Simulation summary

## La₄SrTe₅ (I4/mmm, no. 139)
r2SCAN+rVV10 results
bulk modulus K: 55 GPa

## PtMn₂W (P4/mmm, no. 123)
DFT (PBEsol) results
bulk modulus K: 287 GPa

## P₂O₅ (Fdd2, no. 43)
DFT (r2SCAN) results
bulk modulus K: 43 GPa
experiment: P2O5 (amorphous): bulk modulus = 24.8 GPa (293 K)

## NbZrSe₄ (P2/m, no. 10)
r2SCAN+rVV10 results
bulk modulus K: 39 GPa